ScPd6Sb2 (C2/m) was studied in r2SCAN meta-GGA, where its CIE L* equals 75, its CIELAB a* equals 3, its b* equals 1 and its CIELAB chroma equals 3.